ZnIn2Se4 [P-42m] / r2SCAN+rVV10 / S_vib(50 K) 44.1 J/(mol K) / S_vib(100 K) 109.9 J/(mol K) / S_vib(200 K) 208.6 J/(mol K) / S_vib(298 K) 273.7 J/(mol K) / S_vib(600 K) 392.7 J/(mol K) / S_vib(1000 K) 481.6 J/(mol K)
Hf2MnRh [P4/mmm] / PET-OMAD-S (machine-learned potential) / absolute entropy at 298.15 K 137.72 J/(mol K)
WAlP [I4mm, tetragonal] / r2SCAN / E above hull 177 meV per atom / E_coh 5.30 eV atom⁻¹ / DOS at the Fermi level 0.09 per eV per atom / bare Sommerfeld coefficient 0.60 mJ/(mol K²) / volumetric mass density 9.62 g/cm³ / formation energy with SOC -0.297 eV atom⁻¹
PtCu15Zn4 [P4/mmm, tetragonal] / r2SCAN / E above hull 22 meV per atom / E_coh 3.59 eV atom⁻¹ / DOS at the Fermi level 0.28 per eV per atom / bare Sommerfeld coefficient 13.4 mJ/(mol K²) / volumetric mass density 9.73 g/cm³ / formation energy with SOC -0.087 eV atom⁻¹
W3MoAl [C2/m] / r2SCAN / E above hull 93 meV per atom / E_coh 6.66 eV atom⁻¹ / DOS at the Fermi level 0.48 per eV per atom / bare Sommerfeld coefficient 5.65 mJ/(mol K²) / volumetric mass density 14.36 g/cm³ / formation energy with SOC -0.024 eV atom⁻¹
Zr5NbPt2 [P-4m2, tetragonal] / PBEsol+DMFT / γ_el 18.048 mJ/(mol K²)
melt-quenched amorphous Ta-Ti-O (cation ratio Ta:Ti = 80:20) / r2SCAN+rVV10 (remark: a learned potential made the glass) / S_vib at T = 300 K 2.38 k_B per atom / zero-point energy (ZPE) 72.4 meV per atom
ordered Sc2Zr0.5Ti0.5O [P-3m1, trigonal], 2/2 superlattice / PBEsol+DMFT (remark: doubtful: the k-mesh, or the interpolation on it, may be too coarse) / γ_el 7.612 mJ/(mol K²)
Hf2NbRh5 [Pbam, orthorhombic] / r2SCAN / E above hull 0.0 meV per atom / E_coh 6.61 eV atom⁻¹ / DOS at the Fermi level 0.40 per eV per atom / bare Sommerfeld coefficient 7.52 mJ/(mol K²) / volumetric mass density 12.6 g/cm³ / formation energy with SOC -0.814 eV atom⁻¹
SbSiTe3 [R-3] / r2SCAN+rVV10 / constant-volume heat capacity at 50 K 62.0 J/(mol K) / constant-volume heat capacity at 100 K 92.0 J/(mol K) / constant-volume heat capacity at 200 K 111.5 J/(mol K) / constant-volume heat capacity at 298 K 118.0 J/(mol K) / constant-volume heat capacity at 600 K 123.0 J/(mol K) / constant-volume heat capacity at 1000 K 124.0 J/(mol K)
AgIn2:Cu,Ga (2 Cu_Ag per 8 Ag sites, 3 Ga_In per 16 In sites) / r2SCAN / volumetric change from elements to compound -4.43 % / formation enthalpy -0.00932 eV/atom / energy above the convex hull of competing phases 0.041 eV/atom
Ni3Sn2Sb [Cmcm], (110) surface, 5.9 Å film / PBEsol+DMFT / γ_el 9.330 mJ/(mol K²)
Ir2Si [Pnma, orthorhombic] / r2SCAN / S_vib(50 K) 8.4 J/(mol K) / S_vib(100 K) 29.7 J/(mol K) / S_vib(200 K) 66.3 J/(mol K) / S_vib(298 K) 92.4 J/(mol K) / S_vib(600 K) 142.2 J/(mol K) / S_vib(1000 K) 179.7 J/(mol K)
RbBa2(N3)5 [P2/c, monoclinic] / r2SCAN / constant-volume heat capacity at 50 K 106 J/(mol K) / constant-volume heat capacity at 100 K 203 J/(mol K) / constant-volume heat capacity at 200 K 275 J/(mol K) / constant-volume heat capacity at 298 K 311 J/(mol K) / constant-volume heat capacity at 600 K 373 J/(mol K) / constant-volume heat capacity at 1000 K 409 J/(mol K)
h-TiAl2 / PBEsol+DMFT / γ_el 3.117 mJ/(mol K²)
FeNi9In2 [P4/mmm, tetragonal] / r2SCAN / E above hull 50 meV per atom / E_coh 4.35 eV atom⁻¹ / DOS at the Fermi level 0.54 per eV per atom / bare Sommerfeld coefficient 15.1 mJ/(mol K²) / volumetric mass density 9.34 g/cm³
Ti6Mn6Fe3Ga2Si [C2/m], double counting: fixed, bands: pbesol, kelvin: 600 / PBEsol+DMFT at 600 K with a fixed double counting / relative DMFT spectral weight of the magnetic ions at the poorer gap edge (taken as 0 for no gap or a gap set by a wide band) 0.00 % / electronic heat capacity coefficient by DMFT 209 mJ/(mol K²)
Ge2Te3 [P-31m] / r2SCAN+rVV10 / constant-volume heat capacity at 50 K 63.5 J/(mol K) / constant-volume heat capacity at 100 K 98.0 J/(mol K) / constant-volume heat capacity at 200 K 116.5 J/(mol K) / constant-volume heat capacity at 298 K 120.5 J/(mol K) / constant-volume heat capacity at 600 K 123.5 J/(mol K) / constant-volume heat capacity at 1000 K 124.5 J/(mol K)
Am4Pd3Au [Pmm2, orthorhombic] / r2SCAN / E_coh 3.80 eV atom⁻¹ / DOS at the Fermi level 0.61 per eV per atom / bare Sommerfeld coefficient 11.52 mJ/(mol K²) / volumetric mass density 12.57 g/cm³ / formation energy with SOC -0.709 eV atom⁻¹
KCdIn6 [P4/mmm, tetragonal] / r2SCAN / E above hull 0.0 meV per atom / E_coh 2.20 eV atom⁻¹ / DOS at the Fermi level 0.28 per eV per atom / bare Sommerfeld coefficient 5.36 mJ/(mol K²) / volumetric mass density 5.94 g/cm³
AgAm5S8 [I-4, tetragonal] / r2SCAN / E above hull 28 meV per atom / E_coh 4.49 eV atom⁻¹ / DOS at the Fermi level 0.96 per eV per atom / bare Sommerfeld coefficient 31.8 mJ/(mol K²) / volumetric mass density 8.70 g/cm³ / formation energy with SOC -1.826 eV atom⁻¹
Pd6Au5Al [Immm, orthorhombic] / r2SCAN / E above hull 0.0 meV per atom / E_coh 4.07 eV atom⁻¹ / DOS at the Fermi level 0.27 per eV per atom / bare Sommerfeld coefficient 7.7 mJ/(mol K²) / volumetric mass density 14.35 g/cm³ / formation energy with SOC -0.293 eV atom⁻¹
Pd2Ag6Au [P42/mnm, tetragonal] / r2SCAN / E above hull 5 meV per atom / E_coh 3.29 eV atom⁻¹ / DOS at the Fermi level 0.32 per eV per atom / bare Sommerfeld coefficient 6.84 mJ/(mol K²) / volumetric mass density 11.69 g/cm³ / formation energy with SOC -0.084 eV atom⁻¹
SrCaPtAu [F-43m, cubic] / r2SCAN / E above hull 81 meV per atom / E_coh 4.06 eV atom⁻¹ / DOS at the Fermi level 0.53 per eV per atom / bare Sommerfeld coefficient 4.96 mJ/(mol K²) / volumetric mass density 8.96 g/cm³ / formation energy with SOC -0.778 eV atom⁻¹
LaRhPdSnAs [P4/nmm, tetragonal] / r2SCAN / E above hull 58 meV per atom / E_coh 4.90 eV atom⁻¹ / DOS at the Fermi level 0.47 per eV per atom / bare Sommerfeld coefficient 5.55 mJ/(mol K²) / volumetric mass density 8.63 g/cm³ / formation energy with SOC -0.973 eV atom⁻¹
Co3Cu [P-6m2, hexagonal] / PBEsol+DMFT / γ_el 53.72 mJ/(mol K²)
Ta2Mn7FeCd2 [Pm, monoclinic] / PBEsol+DMFT / γ_el 101.09 mJ/(mol K²)
Sr2Pd3Ga9 [C2/c] / r2SCAN / E above hull 44 meV per atom / E_coh 3.51 eV atom⁻¹ / DOS at the Fermi level 0.19 per eV per atom / bare Sommerfeld coefficient 6.3 mJ/(mol K²) / volumetric mass density 7.37 g/cm³
GdPdSn2 [P4/nmm] / PBEsol+DMFT / γ_el 4.620 mJ/(mol K²)
ordered ScIn0.75Al0.25 [P4/mmm, tetragonal] / r2SCAN / E above hull 6 meV per atom / E_coh 3.89 eV atom⁻¹ / DOS at the Fermi level 0.54 per eV per atom / bare Sommerfeld coefficient 2.54 mJ/(mol K²) / volumetric mass density 5.32 g/cm³
Cu3Ru3Ir2 [P-6m2, hexagonal], 1/1 superlattice / PBEsol+DMFT / γ_el 25.016 mJ/(mol K²)
ordered Ta2Ge0.5Si0.5C [P-6m2, hexagonal] / r2SCAN / E above hull 59 meV per atom / E_coh 7.50 eV atom⁻¹ / DOS at the Fermi level 0.29 per eV per atom / bare Sommerfeld coefficient 2.76 mJ/(mol K²) / volumetric mass density 12.64 g/cm³ / formation energy with SOC -0.551 eV atom⁻¹